Calculated properties

Crystal, Space group, System, Functional, Remark, Result
Y-Ni-Rh compound Y2NiRh, "P2_1/m, no. 11", -, r2SCAN meta-GGA, -, "electrons per atom (filled shells, Y 4d) 2.0; band centre from the Fermi level (filled shells, Y 4d) -2.20 eV; electrons per atom (filled shells, Ni 3d) 8.9; band centre from the Fermi level (filled shells, Ni 3d) -1.70 eV; electrons per atom (filled shells, Rh 4d) 8.5; band centre from the Fermi level (filled shells, Rh 4d) -2.56 eV"
PtN2O2, "R-3m, no. 166", at a pressure of 2 GPa, DFT-LDA, without LO-TO splitting, top optical phonon 2385 cm-1
Si3N4 glass, -, H in an interstitial position (H_i), HSE06 hybrid DFT, this method failed its lab check in oxides; a learned potential made the glass, standard deviation over sites of the transition level above valence band (+1/-1) 0.45 eV
Sc-Cu-Au compound Sc4Cu3Au2, "C2/m, no. 12", -, r2SCAN meta-GGA, -, volume 17.5 Å³/atom
calcium magnesium antimonide (CaMgSb2), "Pnma, no. 62", -, r²SCAN+rVV10, -, shear modulus 29.0 GPa; Young's modulus 69.9 GPa; Poisson ratio 0.20; density 4.64 g/cm³; hydrostatic bulk modulus 38.7 GPa; universal anisotropy index 0.22
YAB (yttrium aluminium borate), -, -, r²SCAN+rVV10, -, energy of formation -3.13 eV/atom
LiFe(SeO4)Cl, "P2_1/m, no. 11", -, r²SCAN+U, -, energy above hull 67 meV/atom; density 3.50 g/cm³
calcium thorium bromide (CaThBr6), "Pmma, no. 51", "2D sheet, 2 monolayers", r²SCAN+rVV10, doubtful: a label or description may not fit the structure that was computed, cleavage energy 0.24 J/m2
AlSc on amorphous HfSiO4, -, -, r²SCAN with HSE06 band edges, a learned potential made the glass; doubtful, hole barrier 5.053 eV
zinc hafnium oxide (Zn2HfO4), "C2/m, no. 12", -, HSE06 hybrid DFT, -, calculated band gap 4.56 eV
ordered BeGe0.5Si0.5P2, "I-4, no. 82", -, r2SCAN meta-GGA, -, net moment 0.00 μB/atom
V6O7F5, "P1, no. 1", -, HSE06 hybrid DFT, -, calculated least direct gap 1.93 eV
(010) BiMg6RhSn10O30 surface, "Cm, no. 8", -, r2SCAN meta-GGA, -, surface energy 0.98 J/m2
Ti2InC MAX phase, -, -, GGA-PBEsol, -, resistivity at 300 K of a square wire 8 nm wide 18.3 μΩ cm
lanthanum nickel germanide (La3Ni2Ge3), "Cmcm, no. 63", -, r2SCAN meta-GGA, -, plasma frequency 1.89 eV; rms Fermi velocity 2.58 ×10⁵ m/s; resistivity times mean free path 38.6 ×10⁻¹⁶ Ω m²; lowest plasma frequency 1.18 eV; highest plasma frequency 2.57 eV; resistivity times mean free path along best axis 22.9 ×10⁻¹⁶ Ω m²
iron tin germanide (Fe3Sn2Ge3), "P-1, no. 2", -, PBEsol+DMFT at 600 K with a fixed double counting, -, "magnetic ions' share of the states at the poorer edge of the gap by DMFT, taken as 0 if there is no gap or a wide band sets it 0.00 %; mean lasting moment of the Fe atoms by DMFT 1.39 μB"
Sr4Ta2O9, P63/m, "O vacancy, site 12i at 0.08 0.35 0.6", r²SCAN with HSE06 band edges, -, unpaired electrons (charge +2) 0.00; unpaired electrons (charge +1) 1; unpaired electrons (charge 0) 0.00; unpaired electrons (charge -1) 1; unpaired electrons (charge -2) 0.00
NpHCl6, "P-1, no. 2", -, r²SCAN+rVV10, -, volume 26.1 Å³/atom
CaAlSiH, "P3m1, no. 156", -, HSE06 with spin–orbit coupling, -, undoped conductivity over relaxation time (600 K) 0.0014 ×10¹⁸ per Ω m s; undoped conductivity over relaxation time (900 K) 0.045 ×10¹⁸ per Ω m s
ruthenium aluminum germanide (Ru2AlGe), "Pmma, no. 51", -, r2SCAN meta-GGA, -, mean Bader charge (Ru) -1.21 e; mean Bader charge (Al) 2.07 e; mean Bader charge (Ge) 0.36 e
Ba2SnVO6, I4/mmm, -, r²SCAN+U, -, mean spins with what they induce (V) 1 μB
C14H12Br2O2, "C2/c, no. 15", -, r²SCAN+rVV10 shifted to the HSE06 gap, -, onset of direct absorption at 1 per μm 4.87 eV; calculated onset above band gap 0.01 eV; onset of direct absorption at 10 per μm 4.93 eV; direct absorption at 589 nm 0.00 per μm; efficiency of an ideal solar cell 0.5 μm thick by direct absorption 0.0 %
Cu2GaAlSe2S2, C2, F on Se's site, r²SCAN with HSE06 band edges, further charges may be stable, transition level above valence band (+1/-1) 1.09 eV; transition level below conduction band (+1/-1) 1.08 eV
ordered CaMg2Se1.5S1.5, "P2/c, no. 13", superlattice with 2/2 periodicity, PET-OMat-S+D3(BJ) (machine-learned potential), -, shear modulus (Hill average) 45.79 GPa; Young's modulus (Hill average) 111.9 GPa; Poisson's ratio (Hill average) 0.222; longitudinal speed of sound in a polycrystal 6.052 km/s; transverse speed of sound in a polycrystal 3.619 km/s; elastic Debye temperature 437.8 K
ordered Sr0.5Ca0.5YIn2, "R-3m, no. 166", -, r2SCAN meta-GGA, -, "electrons per atom (filled shells, Y 4d) 2.0; band centre from the Fermi level (filled shells, Y 4d) -1.99 eV; electrons per atom (filled shells, In 5s) 1.4; band centre from the Fermi level (filled shells, In 5s) -5.59 eV; electrons per atom (filled shells, In 5p) 2.5; band centre from the Fermi level (filled shells, In 5p) -1.82 eV"
"Ge–As–Se glass (31 at.% Ge, 14 at.% As and 55 at.% Se)", -, -, r²SCAN+rVV10, a learned potential made the glass; this method failed its lab check; its conductivities tend to be low, Allen-Feldman thermal conductivity (600 K) 0.171 W/(m K)
Ni-Rh-Al compound NiRh5Al4, "P4/mmm, no. 123", -, r2SCAN meta-GGA, -, elastic constant (C11) 346 GPa; elastic constant (C12) 151 GPa; elastic constant (C13) 157 GPa; elastic constant (C33) 337 GPa; elastic constant (C44) 123 GPa; elastic constant (C66) 130 GPa
Na2ZnSi2O6, "Fdd2, no. 43", -, GW (G₀W₀@r²SCAN), -, calculated least direct gap 7.52 eV; quasiparticle weight at valence top 0.80; quasiparticle weight at conduction bottom 0.87; calculated band gap with spin-orbit coupling 7.47 eV; calculated least direct gap with spin-orbit coupling 7.52 eV
Bi7SbO12, P1, -, DFT-LDA, -, calculated band gap 2.12 eV
barium platinum fluoride (Ba2PtF6), "I4/mmm, no. 139", -, AM05+U, "doubtful: a missing or small moment may come from starting with too little spin, or none", density of states within about 0.2 eV of the Fermi level 0.120 states/eV per atom
MoN2F4, "P-1, no. 2", at a pressure of 2 GPa, r²SCAN+rVV10, -, lowest optical phonon at the zone centre (negative if imaginary) 38.53 cm⁻¹
Ba2AuP, -, "(110) film, about 8 Å thick (on the ordered crystal's own axes)", HISS, -, ionization energy 3.13 eV